dhcp aluminium by TPSS => cell volume 64.74 Å³, number of atoms in the cell 4